DFT results

With r2SCAN, we obtain for a Ba₃In₂O₆(1 1 0) slab [I4/mmm] an E_surf of 0.9 J/m². Calculations on a EuAl₂Ge₂(10-10) slab [P-3m1] (terminated by a half layer of Eu, with AlGe beneath) with r2SCAN yield an E_surf of 1.0 J/m². Calculations on the (0 1 0) surface of KAs₈O₁₂(AsF₆) [Pmmm] with r2SCAN (remark: may be polar) yield an E_surf of 0.8 J/m². Calculations on a TiRhCuSn(1 1 0) slab [F-43m] (4.4 Å thick layer) with optB88-vdW (remark: doubtful: it includes the strain energy of another functional's geometry) yield an E_surf of 1.3 J/m². Calculations on the (321) surface of Sr2HgGe [Fm-3m] with r2SCAN yield an E_surf of 0.7 J/m². Calculations on an InTe(2 1 0) slab [Fm-3m] with r2SCAN (remark: perhaps lowered by a distortion) yield an E_surf of 0.3 J/m². Calculations on the (001) surface of La5SbTe3I [I4mm] with r2SCAN+rVV10 yield an E_surf of 0.5 J/m². With r2SCAN, we obtain for a Sc₅Si₃(10-12) slab [P6₃/mcm] an E_surf of 1.4 J/m². With r2SCAN, we obtain for an In₁₈MoN₂₀(1 3 0) slab [Pmn2₁] an E_surf of 1.4 J/m². With r2SCAN, we obtain for a ZrRhGe(1 1 1) slab [F-43m] an E_surf of 1.5 J/m². Calculations on an AgF₂(1 0 1) slab [I4/mcm] (8.6 Å thick layer) with r2SCAN yield an E_surf of 0.5 J/m². Calculations on a Ba₆Ca₂HgSe₃O₁₈(0 1 1) slab [Immm] with r2SCAN (remark: may be polar) yield an E_surf of 0.9 J/m². Calculations on a Co₃Be₅(4 1 1) slab [Im-3m] (nonmagnetic calculation) with r2SCAN yield an E_surf of 3.0 J/m². With r2SCAN, we obtain for an Ag₅Ga(0 1 0) slab [C2/m] an E_surf of 1.0 J/m². Calculations on the (101) surface of BaLa2O2 [I4/mmm] (4.1 Å film) with r2SCAN yield an E_surf of 0.5 J/m². With HSE06, we obtain for an AgSn(1 1 0) slab [I4/m] (15.0 Å thick layer) (remark: doubtful: it includes the strain energy of another functional's geometry) an E_surf of 0.4 J/m².